Calculated properties

monoclinic Na3MnCr2O6 (C2/m, #12)
functional: r2SCAN+U
electron DOS effective mass: 13 m_e
effective density of states at the conduction band edge at room temperature: 1.2e+21 cm⁻³
spacing of the two lowest conduction bands in the spin channel of the CBM: 1.46 eV
effective mass of a hole (m*h): 21 m_e
hole density-of-states effective mass: 16 m_e
effective valence band density of states (300 K): 1.7e+21 cm⁻³

rhombohedral Co2Ti3Nb(PO4)6 (R3, #146)
functional: r2SCAN+U
electron DOS effective mass: 17 m_e
effective density of states at the conduction band edge at room temperature: 1.8e+21 cm⁻³
spacing of the two lowest conduction bands in the spin channel of the CBM: 0.22 eV
effective mass of a hole (m*h): 33 m_e
hole density-of-states effective mass: 12 m_e
effective valence band density of states (300 K): 1.1e+21 cm⁻³

tetragonal manganese(II) borohydride (Mn(BH4)2) (I41/acd, #142)
functional: r²SCAN
electron DOS effective mass: 2.5 m_e
effective density of states at the conduction band edge at room temperature: 9.8e+19 cm⁻³
spacing of the two lowest conduction bands in the spin channel of the CBM: 0.32 eV
effective mass of a hole (m*h): 7.4 m_e
hole density-of-states effective mass: 5.4 m_e
effective valence band density of states (300 K): 3.1e+20 cm⁻³

rhombohedral Rb2Sn(IO3)6 (R-3, #148)
functional: r²SCAN
electron DOS effective mass: 1.1 m_e
effective density of states at the conduction band edge at room temperature: 2.9e+19 cm⁻³
gap to the next-higher conduction band: 0.26 eV
effective mass of a hole (m*h): 9.4 m_e
hole density-of-states effective mass: 13 m_e
effective valence band density of states (300 K): 1.2e+21 cm⁻³

orthorhombic Rb2AgBrF3 (Amm2, #38)
functional: r²SCAN
electron DOS effective mass: 14 m_e
effective density of states at the conduction band edge at room temperature: 1.3e+21 cm⁻³
spacing of the two lowest conduction bands in the spin channel of the CBM: 2.89 eV
effective mass of a hole (m*h): 1.6 m_e
hole density-of-states effective mass: 7.4 m_e
effective valence band density of states (300 K): 5.1e+20 cm⁻³